B2 PdIn, +1.5% uniaxial strain along [111]
functional: GGA-PBEsol
lowest optical phonon frequency at Γ (imaginary shown as negative): 131.5 cm-1